Simulation summary

compound & symmetry & system & functional & remark & result & measured \\
\hline
Sr2PbS3 & P-3m1 & - & GGA-PBEsol & - & ΔEf -1.7 eV atom⁻¹ & - \\
RhCu2In & P4/mmm & uniaxial [001] strain of -1.2% & r²SCAN & without LO-TO splitting & highest Γ-point phonon frequency 225 cm-1 & - \\
BeZn3S4 & P-43m & uniaxial [001] strain of +1.6% & PET-OMat-S (machine-learned potential) & - & strain energy Es 1.122 meV per atom; uniaxial tensile stress (negative in compression) 1.178 GPa & - \\
ZrSiSb & P4/nmm & - & r²SCAN & - & CIELAB lightness L* 75; a* value -3; CIELAB b* -3; chroma C* 4 & - \\
CsPaO3 & Pm-3m & - & r2SCAN+rVV10 & - & mass density 7.94 g/cm3; decomposition energy (negative if stable) -138 meV per atom; energy of cohesion 6.59 eV atom⁻¹ & - \\
Ni2FeNbO6 & R3 & at T = 300 K & r2SCAN+U & - & frequency at 50% cumulative lattice thermal conductivity 74 cm-1; frequency at 90% cumulative lattice thermal conductivity 191 cm-1 & - \\
Y2TiNbGe2 & P-4m2 & - & r²SCAN & - & Y 4d contribution to N(EF) in states per eV per Y atom 0.49; Ti 3d contribution to N(EF) in states per eV per Ti atom 0.83; Nb 4d contribution to N(EF) in states per eV per Nb atom 0.77; Ge 4s contribution to N(EF) in states per eV per Ge atom 0.004; Ge 4p contribution to N(EF) in states per eV per Ge atom 0.10 & - \\
Y2Cl3I3 & P-6 & - & GGA-PBEsol & - & harmonic mean of the directional hole effective masses 0.574 mₑ & - \\
GeS & P3m1 & at T = 300 K & r2SCAN+rVV10 & - & lattice thermal conductivity 10 W/m-K; isotopically pure lattice thermal conductivity 11 W/m-K; polycrystalline lattice thermal conductivity (100 nm grain size) 6.6 W/m-K; lattice heat diffusivity 6.3 mm²/s; volumetric specific heat at constant volume 1.60 MJ/(m³ K); anharmonic phonon linewidth as a percentage of phonon frequency (weighted by heat capacity) 1.6 & GeS (Pnma): thermal conductivity = 2 W/(m K) (single crystal, 298 K, approximate) \\
DyNi2B2C & I4/mmm & - & r²SCAN & - & incompressibility 197 GPa & bulk modulus = 200 GPa \\
NbWB & Cmcm & - & r²SCAN & - & second-order elastic constant C44 164 GPa; second-order elastic constant C55 207 GPa; second-order elastic constant C66 178 GPa & - \\
ErRu2P2 & I4/mmm & - & r²SCAN & - & occupation n_5d per Er atom 2.1; occupied Er 5d band center relative to the Fermi level -3.49 eV; occupation n_4d per Ru atom 7.4; occupied Ru 4d band center relative to the Fermi level -3.32 eV; occupation n_3p per P atom 3.4; occupied P 3p band center relative to the Fermi level -5.65 eV & - \\